Computed values

Crystal & Symmetry & Functional & Net magnetic moment [μB/formula unit] \\
\hline
Mn2PF & Pm, monoclinic & DFT-HSE06 & 0.00 \\